Computed values

| Compound | Symmetry | Theory | Result |
|---|---|---|---|
| GeAs2S2Te2 | Cm | PBEsol | unit-cell volume 708.6 Å³; number of formula units Z 4 |
| Na2H6PtO6 | P-3 | rVV10 | unit-cell volume 135.5 Å³; number of atoms in the cell 15; volume per atom 9.033 Å³ |